First-principles data

1. La-Co-Ir compound La6Co2Ir in #162: r²SCAN+rVV10 layer thickness between outermost nuclei 2.85 Å, layer strain when freed 1.0 %, layer spacing in the crystal 6.56 Å, shortest contact between layers 4.24 Å
2. ZrGeTe3Se in #36: r²SCAN+rVV10 layer thickness between outermost nuclei 7.47 Å, layer spacing in the crystal 7.93 Å, shortest contact between layers 3.84 Å
3. PaOBrCl in R3m: r²SCAN+rVV10 layer thickness between outermost nuclei 4.12 Å, layer strain when freed 0.0 %, layer spacing in the crystal 7.14 Å, shortest contact between layers 3.74 Å
4. PtRhSe4 (platinum rhodium selenide) in #10: r²SCAN+rVV10 layer thickness between outermost nuclei 2.75 Å, layer spacing in the crystal 5.02 Å, shortest contact between layers 3.23 Å